First-principles data

CuGa2SeS3 (space group P1); DFT (r2SCAN); Pugh ratio (K/G) 2.39; longitudinal wave speed cL 3.82 km s⁻¹; vt 1.98 km s⁻¹; average acoustic velocity 2.22 km s⁻¹; Debye temperature TD 238 K; amorphous limit of the lattice thermal conductivity 0.57 W/m-K
La3Pt2Ga4 (space group C2/m); DFT (r2SCAN); computed band gap with SOC 0.00 eV
Pd2PtAl6 (space group P4/mmm); r²SCAN, for the best-conducting or the mean polarisation (remark: above a zero of ε1 at 2.84 eV that is too damped to count); lowest plasmon resonance energy (max-conductivity or avg. polarization) 16.79 eV
Bi2AlCrO6 (space group R3); r²SCAN+U; C11 284 GPa; C12 128 GPa; C13 61.1 GPa; C33 203 GPa; C44 70.8 GPa; C14 18.2 GPa
AlCu2Mn (space group Fm-3m), same cell size and shape as MnNi2Al; vdW-DF-C09; magnetic moment 0.82 Bohr magnetons per atom [experiment: unstrained AlCu2Mn (Fm-3m): saturation moment per atom 1 μB (extrapolated to 0 K)]
(0001) AlAu surface (space group P63/mcm), film 7.1 angstroms in thickness; vdW-DF2 (remark: doubtful); electronic density of states near the Fermi level (within about 0.2 eV) 0.374 states/eV per atom
KNa2AsBr6 (space group R3); r²SCAN+rVV10; energy spacing of the two uppermost valence bands 0.31 eV
Au2AgBa (space group R-3m); DFT (r2SCAN); DOS at EF 0.22 per eV per atom
SnHfS2Te2 (space group P3m1), +3% [11-20] uniaxial strain, lateral dimensions fixed; rVV10; lowest zone-center optical phonon frequency (negative if imaginary) 13.95 cm^-1
SnZnAcH (space group P3m1); DFT (r2SCAN); conduction-band density-of-states effective mass 1.7 m_0; effective density of states for electrons at T = 300 K 5.5e+19 cm^-3; energy offset of the second conduction band from the first 1.09 eV; mh 0.14 m_0; m*_DOS,h 0.26 m_0; valence band effective density of states Nv at 300 K 3.3e+18 cm^-3
Ba3SSe2 (space group Immm); GLLB-SC; mh* (harmonic average over directions) 0.617 m_0
SrZrSe3 (space group Pnma); DFT (r2SCAN); mean atomic volume 26.9 Å^3/atom
1L-ZrSe3/1L-WSi2N4; r²SCAN+rVV10 with HSE06 band edges (remark: this method failed a lab check: barrier for holes); band offset VBM(bottom layer) − VBM(top layer) 0.093 eV
LuHBrI (space group P63mc); rVV10; mh* (harmonic average over directions) 0.873 m_0; GH 17.24 GPa; VRH Young's modulus 43.70 GPa; second-order elastic constant C11 92.57 GPa; second-order elastic constant C12 26.38 GPa
AgP2 (space group P21/c), conduction-band electrons; r²SCAN + spin-orbit coupling (remark: The undoped crystal's own electrons and holes change the coefficient by 10 μV/K or more up to 10¹⁸ per cm³ at 900 K, and the second set's often at heavier doping and lower temperature too. Those values hang on the gap, and on giving electrons and holes the same relaxation time. r2SCAN usually makes a gap too narrow. HSE06 gives these bands a gap of 1.23 eV); S (900 K, doping 1e+18 cm⁻³) -368 μV K⁻¹; S (900 K, doping 1e+19 cm⁻³) -478 μV K⁻¹; S (900 K, doping 1e+20 cm⁻³) -296 μV K⁻¹; S (900 K, doping 1e+21 cm⁻³) -150 μV K⁻¹
orthorhombic SrSi6N8(010)/triclinic In4Sn3O12(001) heterojunction; r²SCAN+rVV10 with HSE06 band edges; band offset VBM(film) − VBM(substrate) 1.96 eV; band offset CBM(film) − CBM(substrate) 3.62 eV